crystal; space group; method; result
BiGaKH; P3m1; r2SCAN+rVV10; "electrons per atom (filled shells, K 3p) 6.0; band centre from the valence band top (filled shells, K 3p) -14.63 eV; electrons per atom (filled shells, Ga 4s) 1.1; band centre from the valence band top (filled shells, Ga 4s) -6.77 eV; electrons per atom (filled shells, Ga 4p) 2.1; electrons per atom (filled shells, Bi 6s) 1.6"
Zn4Ag2Cu; P1; r2SCAN; "electrons per atom (filled shells, Cu 3d) 9.8; band centre from the Fermi level (filled shells, Cu 3d) -3.33 eV; electrons per atom (filled shells, Ag 4d) 9.9; band centre from the Fermi level (filled shells, Ag 4d) -5.41 eV; electrons per atom (filled shells, Zn 3d) 10; band centre from the Fermi level (filled shells, Zn 3d) -7.81 eV"
LaSAt; R-3m; r2SCAN+rVV10; "electrons per atom (filled shells, La 5d) 1.7; electrons per atom (filled shells, La 4f) 0.2; band centre from the valence band top (filled shells, La 4f) -1.24 eV; electrons per atom (filled shells, S 3p) 4.7; band centre from the valence band top (filled shells, S 3p) -1.95 eV; electrons per atom (filled shells, At 6p) 5.3"
C15H17NO2S; P21; r2SCAN+rVV10; "electrons per atom (filled shells, C 2p) 2.9; band centre from the valence band top (filled shells, C 2p) -4.28 eV; electrons per atom (filled shells, H 1s) 0.7; band centre from the valence band top (filled shells, H 1s) -5.17 eV; electrons per atom (filled shells, O 2p) 4.8; band centre from the valence band top (filled shells, O 2p) -3.39 eV"
CeSrCs2O4; P2/m; r2SCAN; "electrons per atom (filled shells, O 2p) 5.0; band centre from the valence band top (filled shells, O 2p) -1.04 eV"
Sn2Pt5Rh; Pbam; r2SCAN; "electrons per atom (filled shells, Sn 5p) 2.5; band centre from the Fermi level (filled shells, Sn 5p) -5.17 eV"
MnRhGe; P-62m; r2SCAN; "electrons per atom (filled shells, Mn 3d) 5.5; band centre from the Fermi level (filled shells, Mn 3d) -3.23 eV; electrons per atom (filled shells, Rh 4d) 8.4; band centre from the Fermi level (filled shells, Rh 4d) -3.01 eV; electrons per atom (filled shells, Ge 4s) 1.4; band centre from the Fermi level (filled shells, Ge 4s) -9.74 eV"
Rb2C6O4Br2·2H2O; P21/c; r2SCAN+rVV10; "electrons per atom (filled shells, Rb 4p) 6.0; band centre from the valence band top (filled shells, Rb 4p) -9.65 eV; electrons per atom (filled shells, H 1s) 0.4; band centre from the valence band top (filled shells, H 1s) -7.68 eV; electrons per atom (filled shells, C 2p) 2.2; band centre from the valence band top (filled shells, C 2p) -5.66 eV"
Ba5GaBr5; C2/m; r2SCAN+rVV10; "electrons per atom (filled shells, Ba 5p) 5.9; band centre from the Fermi level (filled shells, Ba 5p) -14.80 eV; electrons per atom (filled shells, Ga 4s) 1.6; band centre from the Fermi level (filled shells, Ga 4s) -5.00 eV; electrons per atom (filled shells, Ga 4p) 3.9; band centre from the Fermi level (filled shells, Ga 4p) -0.44 eV"
V4CaS8; Cm; r2SCAN; "electrons per atom (filled shells, V 3d) 3.7; band centre from the valence band top (filled shells, V 3d) -2.46 eV; electrons per atom (filled shells, S 3p) 4.7; band centre from the valence band top (filled shells, S 3p) -3.31 eV"
K5TcO4Cl2; Amm2; r2SCAN; "electrons per atom (filled shells, Cl 3p) 5.8; band centre from the valence band top (filled shells, Cl 3p) -4.05 eV"
C7H6ClN5Zn; P21/c; r2SCAN+rVV10; "electrons per atom (filled shells, Zn 3d) 10; band centre from the valence band top (filled shells, Zn 3d) -4.49 eV; electrons per atom (filled shells, C 2p) 2.7; band centre from the valence band top (filled shells, C 2p) -4.42 eV; electrons per atom (filled shells, N 2p) 3.4; band centre from the valence band top (filled shells, N 2p) -3.90 eV"